First-principles data

crystal  symmetry  system  theory  conduction band minimum below the vacuum level [eV]
Sc2GeO5  C2/c  (110) surface, ending in O over 2 O, from the bulk band edges  HSE  1.9
Cd3ZnS3Te  #8  (010) surface plane, 10.3 Å film  EV93  3.4
MgAu2F8  #14  (011) surface plane, top layer F, then F, Au, F and F, from the bulk band edges  HSE  6.7
PBr7  Pnma  (011) surface, ending in half a plane of Br over Br, Br, PBr, Br, Br, PBr, Br, Br, 2 Br and Br, from the bulk band edges  HSE  4.4